Computed values

r2SCAN meta-GGA gives As₃In₇P₃Sb [Imm2] a unit-cell parameter a of 4.306 Å, a cell parameter along the b axis of 4.307 Å, a lattice parameter c of 42.52 Å, a mass density of 5.236 g/cc, a mean distance to the closest neighbouring atom of 2.615 Å and a minimum distance from As to its nearest neighbors of 2.639 Å.

r2SCAN meta-GGA predicts that beryllia [P6₃/m] (600 K) has a lattice thermal conductivity of 31 W/(m K), a phonon thermal conductivity of the isotopically pure crystal of 31 W/(m K), a κ_ph with boundary scattering for 100 nm grains of 20 W/(m K), a lattice heat diffusivity of 7.4 mm²/s, a constant-volume volumetric heat capacity ρc_v of 4.22 MJ/(m³ K) and an anharmonic phonon line width in % of frequency (heat-capacity-weighted average) of 2.5.

OFR2 gives chromium diarsenide [Pnnm] (remark: not the ground state) a maximum local spin moment of 2.049 μ_B.

r2SCAN meta-GGA predicts that AuIrLa₃ [Cmcm] has a DOS(E_F) of 0.87 per eV per atom.

r2SCAN meta-GGA predicts that N₆Nb₅ [P6₃/mcm] has a phonon energy at which the cumulative resistivity at 77 K reaches 50% of its total of 18 meV.

r2SCAN+rVV10 predicts that P6₃/mmc Ta₃AlC₂(0001) on a Pm3̄m YMg(111) substrate has a W_sep of 3.20 J m⁻², a shortest interfacial contact distance of 2.92 Å and a contact potential difference Φ(Ta₃AlC₂) − Φ(YMg) of 1.43 eV.

r2SCAN+rVV10 predicts that Ag₄Bi₃InSr₂ [P4̄m2] has an enthalpy of formation of -0.38 eV/atom.

HSE06 hybrid DFT gives a hafnium–vacancy defect pair (Hf_Al–V_Al) in aluminum nitride (remark: another spin is within 0.1 eV) a total magnetic moment in charge state +2 of 2 μ_B and a total magnetic moment in charge state +1 of 3 μ_B.

r2SCAN meta-GGA predicts that AuBiNaRb [Ama2] has a wavenumber of the lowest-lying optical phonon at the Brillouin zone centre (negative if imaginary) of 27.62 cm-1.

r2SCAN with HSE06 band edges gives potassium-site dysprosium (Dy_K) in KP₃Si₂ [C2/c] (crystallographic site 8f, atomic coordinates (0.17, 0.44, 0.43)) (remark: further charges may be stable) a number of unpaired electrons outside 4f shells in charge state +2 of 0.00 and a number of unpaired electrons outside 4f shells in charge state +1 of 1.

r2SCAN meta-GGA predicts that GaIn₄Pt [I4₁/amd] has a DOS(E_F) of 0.34 per eV per atom.

r2SCAN shifted to the HSE06 gap with spin–orbit coupling gives Cs2TlSbBr6 [P21/c] a calculated absorption onset relative to the band gap of 0.31 eV, a direct optical absorption onset E_onset at 10 μm⁻¹ of 2.61 eV, an α_dir(589 nm) of 4.2 per μm and an ideal PCE at 0.5 μm absorber thickness (direct transitions only) of 24.2 %.